compound & symmetry & theory & result \\
\hline
Ni$_{2}$O$_{3}$ (nickel sesquioxide) & C2/m & hybrid DFT (HSE06) & volume of the conventional unit cell 202.6 Å³; number of formula units Z 4 \\
Al$_{3}$CuNiPtZr$_{3}$ & P-6 & DFT (r2SCAN) & unit-cell volume (9 atoms) 150.2 Å³ \\
PPt$_{5}$Ti & P4/mmm & hybrid DFT (HSE06) & volume of the unit cell (7 atoms) 105.2 Å³; volume per atom 15.03 Å³ \\
AgAs$_{2}$Na$_{5}$S$_{8}$ & Pm & DFT (PBEsol) & unit cell volume 405.6 Å³; number of formula units Z 1 \\
Ir$_{3}$V & P6$_{3}$/mmc & DFT (r2SCAN) & unit cell volume 110.2 Å³; number of atoms in the cell 8 \\
CdNi$_{5}$ & P4/mmm & DFT (PBEsol) & unit cell volume (Z = 1) 70.32 Å³ \\
MoN$_{2}$Nb & P-3m1 & PET-OMat-S (machine-learned potential) & volume of the unit cell (4 atoms) 42.26 Å³; volume per atom 10.57 Å³ \\
Pt$_{2}$Ta$_{3}$TiV$_{2}$ & I4mm & DFT (r2SCAN) & unit cell volume 253.8 Å³; number of formula units Z 2 \\